Calculated properties

Ca2PdZn (P2_1/m) was studied in r²SCAN, where its net magnetisation per formula unit equals 0.00 μ_B.
Ba2DySbO6 (Fm-3m) was studied in GGA-PBEsol (remark: other calculations of this phase find no net moment), where its net magnetisation per formula unit equals 5.0 μ_B.